DFT results

[r2SCAN+rVV10] Ca2ScCSb (P4/mmm): net moment = 0.0 μB per atom
[r2SCAN] RbPO3 (Pnma): density = 3.09 g/cm³, energy above competing phases = 12 meV/atom, cohesive energy = 4.97 eV/atom
[r2SCAN] Ra5PdTl2 (Fmmm): density = 7.42 g/cm³, energy above competing phases = 25 meV/atom, cohesive energy = 2.28 eV/atom, states at Fermi level = 0.57 per eV per atom
[HSE06@PBE] InGa2Al3N6 (P3m1): calculated smallest direct gap = 2.154 eV
[LDA] carbon (C) (R-3m), two-dimensional crystal, 2-layer (remark: doubtful: the pseudopotential, basis or grid may have caused an error): cleavage energy = 0.3 J/m²
[r2SCAN+rVV10] CaRu2Si2 (I4/mmm): density = 5.93 g/cm³, energy above competing phases = -84 meV/atom, cohesive energy = 5.82 eV/atom, states at Fermi level = 0.28 per eV per atom
[a study of an altermagnet's splitting in HSE06 (with r2SCAN's k-mesh correction)] chalcocyanite (copper sulfate) (remark: from a coarse k-mesh): mean altermagnetic splitting in HSE06 = 0.021 eV
[VASP (PBEsol)] GaP, doped with 10^17 cm⁻³ Zn, grown at 1000 °C with anion share 0.75: log10 of the holes per cm³ = 16.97, log10 of the compensating charge per cm³ = 15.02, log10 of the solubility per cm³ = 20.28, supersaturation = -1.28 eV
[PBEsol] normal spinel magnesium orthotitanate: lowest optical phonon at the zone centre (negative if imaginary) = 197.0 cm⁻¹, mean lattice thermal conductivity at 300 K = 25.39 W/(m K), mean lattice thermal conductivity at 300 K with a single isotope of each element = 25.93 W/(m K)
[PBE+D3(BJ)] InSbTe3 (R3m), two-dimensional crystal, 3-layer: cleavage energy = 0.5 J/m²
[PBE] thallium fluoride (TlF) (Pbcm): energy of formation = -1.7 eV per atom [experimental value: formation enthalpy -325 kJ/mol (298 K)]
[PBEsol] cubic mercuric fluoride, 3 GPa: lowest optical phonon at the zone centre (negative if imaginary) = 210.8 cm⁻¹
[GFN1-xTB (tight binding)] wurtzite InN (P63mc), -2.25% biaxial strain in the (10-10) plane, other dimensions held: energy relative to the unstrained cell = 10.25 meV/atom, mean in-plane stress, positive in tension = -4.412 GPa
[r2SCAN] cubic Laves phase LaRh2: energy of formation = -0.7 eV per atom
[r2SCAN] ReP2O7 (R-3): energy of formation = -2.1 eV per atom
[HSE06] Li7N2Br (R-3m): calculated band gap = 2.5 eV